With r2SCAN, we obtain for a neutral Cu vacancy in delafossite CuAlO2 in R-3m (Cu-rich) a formation enthalpy of 1.1 eV. Calculations on Y2Mg7Sn in P4/mmm with r2SCAN yield a density ρ of 3.16 g cm⁻³, a formation energy with respect to competing phases of 103 meV per atom, a crystal binding energy relative to isolated atoms of 2.49 eV per atom and a density of states at the Fermi energy of 0.59 per eV per atom. Calculations on MoB3 in R-3m with WC yield an enthalpy of formation of -0.3 eV per atom. With r2SCAN with HSE06 band edges, we obtain for Cl replacing O in silver metaphosphate in P2₁/c (site 4e, (x, y, z) = (0.12, 0.49, 0.67), μ limit with the lowest defect E_form) a defect formation energy of the +1 charge state for EF at the valence band edge of -0.30 eV, a defect formation energy of the 0 charge state for EF at the valence band edge of 2.68 eV and a defect formation energy of the -1 charge state for EF at the valence band edge of 4.18 eV. Calculations on a (001)-oriented ZrNbO₄ surface in C2/m (6.4 Å thick film) with HISS (remark: doubtful: a missing or small moment may come from starting with too little spin, or none) yield a calculated band-gap energy of 0.0 eV. Calculations on anhydrite (calcium sulfate) in Cmcm with r2SCAN shifted to the HSE06 gap yield a n∞ of 1.62, an optical permittivity ε_opt of 2.63, a real part of the complex refractive index at 589 nm of 1.63, a double refraction at long wavelengths of 0.040, a Δn at 589 nm of 0.042 and an Abbe number (νd) of 81. In the lab, it shows a refractive index of 1.57 (anhydrite), an electronic permittivity of 2.5 (anhydrite, polycrystal, optical frequencies) and a size of the birefringence of 0.045 (anhydrite, at 589 nm). Calculations on BaAg(SeO₃)₂ in C2/c with HSE06 yield an optical permittivity ε_opt of 3.59, a refractive index of 1.89, a birefringence of 0.462, a sub-bandgap reflectance of 0.095 and an electronic dipole polarizability of 19.6 Å³ per formula unit. With r2SCAN, we obtain for YCo₃GeB in P6/mmm a K0 of 181 GPa. Calculations on Sr₅PtAu in P2₁/m with r2SCAN yield an enthalpy of formation of -0.5 eV per atom. Calculations on a Hg antisite on the Cd site in ordered Hg₀.₅Cd₀.₅S in Pna2₁ (at the chemical potential limit most favorable to the defect) with r2SCAN+rVV10 with HSE06 band edges yield an E_form (EF at midgap) of 0.09 eV. Calculations on La5Ag3 in P4/mmm with r2SCAN yield a DOS at EF of 0.99 per eV per atom. Calculations on europium(II) borohydride in Pbcn with r2SCAN yield a V/N of 10 Å3/atom. With r2SCAN, we obtain for Sc₆SnS₄ in Cmcm a ħω_p (intraband, unscreened) of 2.37 eV, a minimum principal-axis bare plasma energy ħω_p,min of 1.96 eV, a ħω of the lowest plasmon of 18.15 eV, a quasi-static Q_LSPR (−ε1/ε2) at 633 nm of 0.80, a solar absorptivity of the opaque material of 43 % and a luminous transmittance T_lum for a 10 nm thin film of 52 %. With HSE06 + SOC, we obtain for tellurium in R3̄ a thermopower of the undoped material at 600 K assuming DOS-proportional scattering of -191 μV K⁻¹ and a thermopower of the undoped material at 900 K assuming DOS-proportional scattering of -68 μV K⁻¹. Calculations on Ti₂Al in Cmcm with HSE06 yield an enthalpy of formation of -0.3 eV per atom. With vdW-DF2, we obtain for a freestanding sheet of BiSbSeTe₂ (remark: doubtful) an EA of 5.5 eV.